Computed values

* Li2RaGeSe4 in I-42m: MS0 unit cell volume 427.9 Å³, number of atoms in the cell 16, volume per atom 26.74 Å³
* Sr₂PbTiO₆ in I4/m: PBEsol unit cell volume (Z = 2) 262.5 Å³
* Li₂AuGa in F4̄3m: optB88-vdW unit cell volume 245.2 Å³, number of atoms in the cell 16
* MgSnF₆ (magnesium hexafluorostannate) in Fm3̄m: LAK unit cell volume (Z = 4) 486.6 Å³, volume per atom 15.21 Å³
* Bi₂(SeO₃)₂(SeO₄) in C2/c: r2SCAN unit cell volume 901.2 Å³, number of atoms in the cell 60
* Ba3MgAg2 in P4/mmm: SG4 unit cell volume (Z = 1) 206.6 Å³, volume per atom 34.43 Å³
* CaAgSe2 in Fd-3m: r2SCAN unit cell volume 1526 Å³, number of formula units Z 16
* Hf₃ZrSe₈ in P2/m: PET-OMat-S (machine-learned potential) unit cell volume (12 atoms) 305.1 Å³
* SrCr₂O₄ in Fd3̄m: PBE unit cell volume (Z = 8) 712.3 Å³
* RbAlPH in P6₃mc: WC unit cell volume (8 atoms) 170.8 Å³
* Pt₂S₂SeTe in Cm: rev-vdW-DF2 unit cell volume 241.4 Å³, number of formula units Z 2
* FeIrPdGa in F4̄3m: HSE06 unit cell volume 224.1 Å³, number of atoms in the cell 16
* fcc platinum: PBEsol unit cell volume 60.06 Å³, number of atoms in the cell 4
* LaTaNbIr2 in I-4m2: r2SCAN unit cell volume 212.8 Å³, number of atoms in the cell 10
* Ta₂VRu₃Co₃Pt₃ in P1̄: r²SCAN+rVV10 unit cell volume (Z = 1) 161.6 Å³
* CsIrCl5 in P2/c: r²SCAN+rVV10 unit cell volume 359.7 Å³, number of atoms in the cell 14
* CdS (cadmium sulfide) in R3m: HSE06 unit cell volume (hexagonal axes, 18 atoms) 458.9 Å³
* Ba₂PtSe in R3̄m: PET-OMat-S+D3(BJ) (machine-learned potential) unit cell volume (hexagonal axes, 12 atoms) 412.0 Å³
* GeBi₂Se₂Te₂ in R3̄m: PBEsol unit cell volume (hexagonal axes) 576.5 Å³, number of formula units Z 3, volume per atom 27.45 Å³
* CaIr2P2 in P3221: r2SCAN unit cell volume (Z = 3) 267.4 Å³
* Y₄Te₂Br₃ in P3̄m1: optB86b-vdW unit cell volume 260.7 Å³, number of atoms in the cell 9
* Sc₃Si in Pm3̄m: r2SCAN unit cell volume (4 atoms) 79.76 Å³, volume per atom 19.94 Å³
* NaVN2 in P4/nmm: r2SCAN unit cell volume 101.1 Å³, number of formula units Z 2
* HfTa in P4/mmm: AM05 unit cell volume 38.91 Å³, number of formula units Z 1
* PbGeSi₁₄ in P4̄2m: PBEsol unit cell volume 338.0 Å³, number of atoms in the cell 16
* ZnBe2Te3 in Cc: r²SCAN+rVV10 unit cell volume (Z = 4) 580.1 Å³
* Hf₂SeTe₃ in P3m1: PBE+D3(BJ) unit cell volume 167.1 Å³, number of formula units Z 1, volume per atom 27.84 Å³
* Rh2CuGa in Fm-3m: HSE06 unit cell volume (16 atoms) 209.4 Å³
* CdI2-type iron(II) iodide: rev-vdW-DF2 unit cell volume 89.95 Å³, number of formula units Z 1
* NaTlSe₂ in R3m: PBEsol unit cell volume (hexagonal axes, Z = 3) 304.4 Å³
* Ta₃In in P4/mmm: r²SCAN+D3(BJ) unit cell volume 73.77 Å³, number of formula units Z 1
* UIr2Ge2 in P4/nmm: r2SCAN unit cell volume 179.4 Å³, number of atoms in the cell 10, volume per atom 17.94 Å³